{"formula": "NaSbO3", "sg": "R3c", "xc": "MACE-MPA-0+D3(BJ) (machine-learned potential)", "cell volume V (hexagonal axes) [Å³]": 347.8, "number of formula units Z": 6}